Simulation summary

Crystal & Space group & Functional & States at the Fermi level [per eV per atom] \\
\hline
Ca3Ni2Ga3 & Cmcm & r2SCAN & 0.47 \\
V$_4$W$_2$C$_3$As$_3$ & C2/c & r2SCAN & 0.54 \\
Mg2Ni3Ge & P63/mmc & r2SCAN & 0.39 \\
Na3Si17 & Fd-3m & r2SCAN & 0.28 \\
Y$_5$Rh$_2$Ge & I4/mcm & r2SCAN & 0.88 \\
CrMnFe$_2$ & F$\bar{4}$3m & r2SCAN & 0.38 \\
Cu3CrS4 & P-43m & r2SCAN & 0.29 \\
MgInBi$_2$ & P4/mmm & r2SCAN+rVV10 & 0.46 \\
Ag$_6$InBi & P$\bar{6}$m2 & r2SCAN & 0.27 \\
Ni$_6$IrZn & P4/mmm & r2SCAN & 0.78 \\
TiMnRhIr & F$\bar{4}$3m & r2SCAN & 0.21 \\
TaNb2Te6 & Cm & r2SCAN+rVV10 & 0.36 \\
IrPtZn2 & P4/mmm & r2SCAN & 0.24 \\
V$_4$CrFe & P4/mmm & r2SCAN & 0.68 \\
Zr$_5$SnSb$_2$ & I4/mcm & r2SCAN & 0.78 \\
Ti$_3$MoC$_4$ & I4/mmm & r2SCAN & 0.28 \\
Ti$_4$VB$_6$ & Cmmm & r2SCAN & 0.49 \\
YAu$_3$ & Pm$\bar{3}$n & r2SCAN & 0.12 \\
Sc$_8$AgGa$_2$ & C2/m & r2SCAN & 0.64 \\
SrSnAs & P4/nmm & r2SCAN+rVV10 & 0.29 \\
La$_3$RuPt$_2$ & P4/mmm & r2SCAN & 0.45 \\
Mg$_3$InGa$_{12}$ & P4/mmm & r2SCAN & 0.33 \\
TiN & P63/mmc & r2SCAN & 0.48 \\
Rb$_3$Ce$_2$ThS$_6$ & C2/m & r2SCAN+rVV10 & 0.62 \\
Y3Mg3Zn2Ga & P-62m & r2SCAN & 0.63 \\
Li3WRh4 & I4/mmm & r2SCAN & 0.33 \\
Ti$_5$Zn$_2$Ga & I4/mmm & r2SCAN & 0.64 \\
Ni4Pt5Ag & P4/mmm & r2SCAN & 0.85 \\
SrCoRuSi2 & I-4m2 & r2SCAN & 0.44 \\
CaNiAl$_4$ & Cmcm & r2SCAN & 0.30 \\
ordered ZrGa$_{0.75}$Al$_{0.25}$ & Pmm2 & r2SCAN & 0.57 \\
ZrNbSi$_2$ & Pmc2$_1$ & r2SCAN & 0.45 \\